DFT results

compound, space group, theory, r²SCAN+U emission energy Eem of Mn²⁺ [eV]
SrCaLaTaO6, P21, "r2SCAN+U, scaled to measurement", 1.91
Ca2Al2O5, Ima2, "r2SCAN+U, scaled to measurement", 1.91